Simulation summary

With r²SCAN with HSE06 band edges, we obtain for a B antisite on the As site (B(As)) in zincblende boron arsenide (remark: further charges may be stable) a transition level above valence band (0/-1) of 0.28 eV, a transition level below conduction band (0/-1) of 1.55 eV, a transition level above valence band (-1/-2) of 0.56 eV and a transition level below conduction band (-1/-2) of 1.28 eV.

Calculations on Cd3In2GaP3Se3 (space group Cm) (-0.8% (010) biaxial strain) with HSE06 yield a calculated band gap of 1.4 eV.

Calculations on Ni4InSn6 (space group I-42m) with r²SCAN yield a states at the Fermi level per eV per atom of its element (Ni 3d) of 0.57, a states at the Fermi level per eV per atom of its element (In 5s) of 0.22, a states at the Fermi level per eV per atom of its element (In 5p) of 0.21, a states at the Fermi level per eV per atom of its element (Sn 5s) of 0.14 and a states at the Fermi level per eV per atom of its element (Sn 5p) of 0.34.

With r²SCAN, we obtain for Ag4NiZn3 (space group P4/mmm) a density of states within about 0.2 eV of the Fermi level of 0.387 states/eV per atom.

Calculations on AuAlF8 (0 0 1) (space group P-1) (against: GaN) with HSE06, as a correction to r²SCAN+rVV10 yield a surface ionisation energy by HSE06 of 11.31 eV and a surface electron affinity by HSE06 of 7.73 eV.

With HSE06, we obtain for BaAuF6 (space group C2/m) a calculated band gap of 2.6 eV.

Calculations on MgRuBi (space group P4/nmm) with r²SCAN yield a mean Bader basin volume (Mg) of 6.6 Å³, a mean Bader basin volume (Ru) of 22.5 Å³ and a mean Bader basin volume (Bi) of 33.3 Å³.

Calculations on W3P (space group I-42m) with r²SCAN yield a formation energy of -0.1 eV/atom.